Computed values

r2SCAN+U predicts that K<sub>3</sub>Ce<sub>2</sub>YO<sub>6</sub> in C2/m has an electric field gradient V<sub>zz</sub> at Y of 6.95 ×10²¹ V/m² and a η<sub>Q</sub>(Y) of 0.02.